{"compound": "orthorhombic Th2Ac2O6Te", "space_group": "Cmcm", "method": "r2SCAN meta-GGA", "net magnetic moment [μB per formula unit]": 0.00}